At the r2SCAN+rVV10 level, rhombohedral Ni3C (10-14) on top of cubic K2SiF6 (110) shows a shortest interatomic distance across the interface of 2.11 angstrom and a dipole-induced potential shift at the interface of 0.76 eV.
At the r2SCAN+rVV10 level, tetragonal RuO2 (110) on top of orthorhombic PtGeSe (010) shows a shortest interatomic distance across the interface of 2.32 angstrom and a dipole-induced potential shift at the interface of 0.21 eV.
According to r2SCAN+rVV10, cubic ScAl3 (110) on top of cubic La2O3 (110) has a shortest interatomic distance across the interface of 1.84 angstrom and a dipole-induced potential shift at the interface of 2.55 eV.
According to r2SCAN+rVV10, orthorhombic Ti3B4 (001) on top of rhombohedral YOF (0001) has a shortest interatomic distance across the interface of 2.13 angstrom and a dipole-induced potential shift at the interface of 1.69 eV.
According to r2SCAN+rVV10, tetragonal WO3 (001) on top of tetragonal Si3Ge (110) [diamond structure (100)] has a shortest interatomic distance across the interface of 1.67 angstrom and a dipole-induced potential shift at the interface of 0.731 eV.
At the r2SCAN+rVV10 level, tetragonal Mo3B2 (201) on top of cubic GeTe (110) shows a shortest interatomic distance across the interface of 2.53 angstrom and a dipole-induced potential shift at the interface of 0.04 eV.
At the r2SCAN+rVV10 level, cubic Cu3NbSe4 (110) on top of orthorhombic PtO2 (100) shows a shortest interatomic distance across the interface of 1.85 angstrom.
According to r2SCAN+rVV10, cubic Cu (100) on top of tetragonal BaHI (001) has a shortest interatomic distance across the interface of 2.65 angstrom and a dipole-induced potential shift at the interface of 0.693 eV.
At the r2SCAN+rVV10 level, orthorhombic Ni2Ge (001) on top of hexagonal GaN (11-20) shows a shortest interatomic distance across the interface of 1.92 angstrom and a dipole-induced potential shift at the interface of 0.187 eV.
At the r2SCAN+rVV10 level, cubic Nb3Sn (100) on top of cubic La2Sn2O7 (100) shows a shortest interatomic distance across the interface of 1.89 angstrom.
At the r2SCAN+rVV10 level, F-43m GaP(100) on F-43m ZnS(100), fit 2 shows a shortest interatomic distance across the interface of 2.30 angstrom.
At the r2SCAN+rVV10 level, tetragonal NbP (103) on top of tetragonal PrSF (001) shows a shortest interatomic distance across the interface of 2.21 angstrom and a dipole-induced potential shift at the interface of 0.20 eV.